Simulation summary

Within r2SCAN+U, SrLa2Co3O9 [C2/c, no. 15] is found to have an unsigned quadrupole coupling constant (QCC) of La of 25.2 MHz and a highest ν_NQR(La) of 5.32 MHz.

PdPt9Sb2 [P4/mmm, no. 123] was studied in DFT-r2SCAN (remark: metallic, and in good metals electrons carry most of the heat), where its K/μ equals 4.41, its longitudinal wave velocity equals 3.90 km/s, its transverse speed of sound equals 1.63 km/s, its Debye sound velocity v_D equals 1.84 km/s, its Debye temperature θ_D equals 217 K and its minimum phonon thermal conductivity equals 0.62 W m⁻¹ K⁻¹.

(ZrO2)0.75(Ta2O5)0.25 glass was studied in r2SCAN+rVV10 (remark: a learned potential made the glass; this method failed its lab check; its conductivities tend to be low), where its κ_AF at 300 K equals 0.889 W m⁻¹ K⁻¹ and its thermal diffusivity coefficient at 300 K equals 0.362 mm²/s.

ordered Hg0.0625Zn0.9375GeO3 [R3, no. 146] was studied in r2SCANh, where its net magnetic moment μ equals 0.00 μ_B/atom.